r2SCAN gives tetragonal MgPd₂CuH (#123) an unscreened Drude plasma frequency ħω_p of 3.82 eV, a smallest principal Drude plasma energy ħω_p of 3.63 eV, a localized surface plasmon resonance quality factor −ε_1/ε_2 at 633 nm of 0.23, a solar absorptance of an opaque sample of 38 %, a T_lum (film thickness 10 nm) of 21 % and a hyperbolic bandwidth of 0.00 eV. r2SCAN gives monoclinic SrIn₂Sn₃ (#15) an unscreened Drude plasma frequency ħω_p of 4.62 eV, a smallest principal Drude plasma energy ħω_p of 3.94 eV, a lowest plasmon excitation energy of 12.12 eV, a localized surface plasmon resonance quality factor −ε_1/ε_2 at 633 nm of 0.76, a solar absorptance of an opaque sample of 24 % and a T_lum (film thickness 10 nm) of 16 %.